DFT results

Cr3ZnN (P-4m2) / r2SCAN meta-GGA / magnetic moment per formula unit: 0.00 μB
half-Heusler MnIrSb / r2SCAN meta-GGA (remark: the magnetic order is undecided) / magnetic moment per formula unit: 3.45 μB
Ni3PdAg (C2/c) / DFT-LDA (remark: another spin order may be lower) / magnetic moment per formula unit: 1.94 μB
Pt4SeS3 (P-4m2) / r2SCAN meta-GGA / magnetic moment per formula unit: 0.00 μB